| crystal | symmetry | method | result |
|---|---|---|---|
| SiTe | Cmc21 | HSE06 + SOC | undoped Seebeck coefficient α at 600 K (scattering rate ∝ DOS) -727 μV/K; undoped Seebeck coefficient α at 900 K (scattering rate ∝ DOS) -508 μV/K |
| GeWO4 | Pnna | DFT-r2SCAN | crystallographic density D_x 6.75 g/cm³; E_hull (compound itself excluded from the hull) 74 meV per atom; E_coh 5.78 eV/atom |
| C12H4F4I2O2 | P-1 | rVV10 | calculated band gap 0.85 eV |
| RbAmN3H6 | C2/c | DFT-r2SCAN | closest N–H contact distance 1.02 angstrom; closest Am–N contact distance 2.59 angstrom; closest Rb–N contact distance 3.09 angstrom |